Calculated properties

formula	space group	case	functional	result
Zn4O3S	I-42m, No. 121	uniaxial strain ε = -1.6% along [110]	r²SCAN	electron band mass 0.18 m0
K4In2Si8O21	P21/c	-	r²SCAN	shear elastic modulus 34.3 GPa; Young modulus 84.7 GPa; Poisson ratio 0.24; calculated density 3.09 g/cc; bulk modulus −V(∂P/∂V) 48.5 GPa; elastic anisotropy index Aᵁ 0.97